Calculated properties

According to Eliashberg theory (on r2SCAN's linear response, with PBEsol's spin-orbit correction), Nb3AuZn (I4mm) (spin-orbit: if heavy) has an isotropic Eliashberg Tc (r2SCAN, SOC-corrected where applicable) of 0.7 K, a superconducting transition temperature from anisotropic Eliashberg theory in r2SCAN, including any correction for spin-orbit coupling of 0.7 K, an electron-phonon coupling strength of 0.46, an Allen–Dynes logarithmic average frequency of 15.0 meV, an electronic heat capacity coefficient calculated with r2SCAN, after any correction for spin-orbit interaction of 8.71 mJ/(mol K²) and a r2SCAN London penetration depth λL in the clean limit, including any SOC correction of 64 nm.